DFT results

Calculations on monoclinic Tl2Cu2PaS4 (#12) with HSE06 yield a computed E_gap of 1.19 eV.